Simulation summary

| Crystal | Space group | System | Functional | Result |
|---|---|---|---|---|
| Co2Pt4AuCu | P4mm | +1.5% biaxial strain in the (110) plane | PBEsol+DMFT | electronic heat capacity coefficient 116.40 mJ/(mol K²) |
| LiCuO<sub>2</sub> | Fd-3m | - | harmonic phonons (r2SCAN+U+rVV10, with PBEsol+U's Born charges) | r2SCAN+U vibrational entropy S<sub>vib</sub> at 298 K 62.0 J/(mol K); r2SCAN+U harmonic constant-volume heat capacity at 298 K 76.4 J/(mol K); min ω<sub>ph</sub>(q) over cell-doubling q (r2SCAN+U, < 0 if imaginary) 113 cm⁻¹; ratio of upper to lower edge of the lowest phonon band gap (r2SCAN+U, 1 if no gap) 1; r2SCAN+U wavenumber of the highest optical mode at Γ excluding the non-analytical term 547 cm⁻¹; largest imaginary phonon frequency (r2SCAN+U, reported as negative, 0 if none) 0 cm⁻¹ |